With PET-OMAD-S (machine-learned potential), we obtain for RuRh8 (I4/mmm) an elastic constant C44 of 206.8 GPa, a Poisson's ratio (Hill average) of 0.231, a longitudinal speed of sound in a polycrystal of 6.439 km/s, a transverse speed of sound in a polycrystal of 3.808 km/s and an elastic Debye temperature of 527.8 K. With DFT-PBEsol, we obtain for Ta5Mn4Ni intermetallic (P4/mmm, tetragonal) a shear modulus (Hill average) of 87.77 GPa, a Young's modulus (Hill average) of 235.8 GPa, an elastic constant C11 of 425.6 GPa, an elastic constant C12 of 147.1 GPa, an elastic constant C13 of 188.5 GPa and an elastic constant C33 of 359.2 GPa. Calculations on calcium zirconium oxide (Ca2ZrO4) (Pbam, orthorhombic) with DFT-r2SCAN yield a density of 4.23 g/cm³, an energy above competing phases of -7 meV/atom and a cohesive energy of 6.52 eV/atom. Calculations on SrLaAgSn intermetallic (F-43m, cubic) with DFT-r2SCAN yield a shear modulus of 23.4 GPa, a Young's modulus of 59.9 GPa, a Poisson ratio of 0.28, a density of 6.20 g/cm³, a hydrostatic bulk modulus of 45.9 GPa and a universal anisotropy index of 0.04. Calculations on tetragonal SrTiN2(001)/cubic BaSnO3(100) with r2SCAN+rVV10 with HSE06 band edges yield a valence offset (film less substrate) of 1.80 eV and a conduction offset (film less substrate) of 1.14 eV. Calculations on AsBGa2InP3 (Cm, monoclinic) with DFT-PBEsol yield a shear modulus (Hill average) of 47.25 GPa, a Young's modulus (Hill average) of 119.4 GPa, a highest zone-centre vibration of the computed cell of 618.3 cm⁻¹, an energy of mixing from InGa2BAs4 and InGa2BP4 in the Cm structure of 31.89 meV/atom, a Poisson's ratio (Hill average) of 0.263 and a Vickers hardness (empirical estimate) of 7.135 GPa. Calculations on YZrBi intermetallic (P4/nmm, tetragonal) with DFT-r2SCAN yield a mean field temperature of 77 K and a magnon bandwidth of 265 meV. Calculations on hafnium tantalum vanadium silicide (HfTaVSi6) (P2, monoclinic) with DFT-PBEsol yield a bulk modulus of 174 GPa.